Computed values

Crystal	Space group	Theory	Remark	Energy of mixing from Ba2Au2Sn and Sr2Au2Sn in the Immm structure [meV/atom]
BaSr3Au4Sn2	C2	rev-vdW-DF2	doubtful: it includes the strain energy of another functional's geometry	6.835